Calculated properties

Cs2NiFe(CN)6 (Fm-3m), at 300 K / r2SCAN / median group speed of heat-conducting phonon modes: 3.2 km/s